Calculated properties

When PtPd2Tl (space group P4/mmm) is calculated with PBEsol, the volume of the unit cell is 64.84 Å³, the number of formula units Z is 1 and the volume per atom is 16.21 Å³.
We ran r2SCAN on AuO (space group P42/mmc) and found that its volume of the conventional unit cell is 60.40 Å³, its number of atoms in the cell is 4 and its volume per atom is 15.10 Å³.
We ran r2SCAN on SrCa3Se4 (space group Imma) and found that its volume of the conventional unit cell is 879.5 Å³, its number of formula units Z is 4 and its volume per atom is 27.48 Å³.
We ran r2SCAN on ZrO2 (space group Pbcn) and found that its unit cell volume (Z = 4) is 149.5 Å³.
When Ca3Mg4 (space group P63/m) is calculated with PET-OMat-S (machine-learned potential), the volume of the unit cell is 424.6 Å³ and the number of formula units Z is 2.
When AlOCl (space group Pmmn) is calculated with r²SCAN+rVV10, the cell volume (Z = 2) is 88.38 Å³.
When AuBr (space group F-43m) is calculated with SevenNet-0 (machine-learned potential), the cell volume (8 atoms) is 244.7 Å³ and the volume per atom is 30.59 Å³.
We ran HSE06 on ZnIn4Sb4S (space group R3m) and found that its volume of the conventional unit cell (hexagonal axes) is 972.0 Å³, its number of atoms in the cell is 30 and its volume per atom is 32.40 Å³.
When Ca3MgCdSb2Te2 (space group R3m) is calculated with r²SCAN+rVV10, the cell volume V (hexagonal axes) is 808.9 Å³ and the number of formula units Z is 3.
We ran r2SCAN on Zr6Nb2O17 (space group C2) and found that its cell volume V is 1080 Å³ and its number of formula units Z is 4.
When Al6Am4O12Se (space group I-43m) is calculated with r2SCAN, the volume of the conventional unit cell is 798.6 Å³ and the number of formula units Z is 2.
When CuMn2F6 (space group Cmmm) is calculated with r²SCAN+U, the cell volume V (18 atoms) is 264.2 Å³.